DFT results

Formula, Space group, Theory, Result
C6HF5O, Cc, PET-OMat-S+D3(BJ) (machine-learned potential), unit-cell volume 1865 Å³; number of formula units Z 12
PbBe2BPO7, Pc, DFT (r2SCAN), conventional cell volume 241.2 Å³; number of formula units Z 2
ScAlN2, R3m, r²SCAN+rVV10, unit-cell volume (hexagonal axes) 135.8 Å³; number of formula units Z 3; volume per atom 11.32 Å³
Na2PdH2, I4/mmm, DFT (r2SCAN), unit-cell volume (10 atoms) 141.0 Å³